Q: What does vdW-DF3-opt2 give for Te3Se4 [C2/m]?
A: The volume of the conventional unit cell (Z = 2) is 417.0 Å³.

Q: What does N12 give for NaTi2TaO6 [R-3]?
A: The volume of the conventional unit cell (hexagonal axes) is 349.5 Å³ and the number of atoms in the cell is 30.

Task: estimate the r²SCAN result for Sc4Al3N7 [R3m].
Answer: volume of the conventional unit cell (hexagonal axes, 42 atoms) 423.5 Å³ and volume per atom 10.08 Å³

Task: estimate the r²SCAN result for Pr8CoV3O16(AsO4)4 [I-4].
Answer: volume of the conventional unit cell (Z = 2) 1248 Å³

Task: estimate the PBEsol+D3(BJ) result for LiIn2SbTe2 [I-4m2].
Answer: volume of the conventional unit cell (12 atoms) 376.9 Å³

Q: What does r²SCAN give for Zr2WC2 [R3m]?
A: The volume of the conventional unit cell (hexagonal axes) is 209.3 Å³ and the number of atoms in the cell is 15.

Task: estimate the GGA-PBE result for ordered Li0.5K0.5Br [P4/mmm].
Answer: volume of the conventional unit cell 328.7 Å³ and number of atoms in the cell 12

Task: estimate the r²SCAN result for CrNi5 [P4/mmm].
Answer: volume of the conventional unit cell 63.75 Å³, number of formula units Z 1 and volume per atom 10.63 Å³

Task: estimate the GGA-PBEsol result for ScAu2 [I4/mmm].
Answer: volume of the conventional unit cell (Z = 2) 107.0 Å³

Q: What does rigid-ion Morse (force field) give for BaAl2ZrO6 [P4/mmm]?
A: The volume of the conventional unit cell is 105.6 Å³ and the number of formula units Z is 1.

Task: estimate the GGA-PBEsol result for rock-salt lead telluride [Fm-3m].
Answer: volume of the conventional unit cell (Z = 4) 267.2 Å³ and volume per atom 33.40 Å³

Task: estimate the WC result for Pd3Ga [Pm-3m].
Answer: volume of the conventional unit cell (4 atoms) 57.82 Å³

Q: What does r2SCAN+U give for Ni5ZrO4(BO3)2 [Pmc21]?
A: The volume of the conventional unit cell (36 atoms) is 356.8 Å³ and the volume per atom is 9.910 Å³.

Task: estimate the DFT-LDA result for Zn2InGaAl2O8 [C2/m].
Answer: volume of the conventional unit cell 287.0 Å³, number of formula units Z 2 and volume per atom 10.25 Å³

Task: estimate the GGA-PBEsol result for NiRu3Al4 [Im-3m].
Answer: volume of the conventional unit cell 205.4 Å³, number of atoms in the cell 16 and volume per atom 12.84 Å³

Task: estimate the SevenNet-l3i5 (machine-learned potential) result for Pb2HfTiO6 [Fm-3m].
Answer: volume of the conventional unit cell 535.1 Å³ and number of formula units Z 4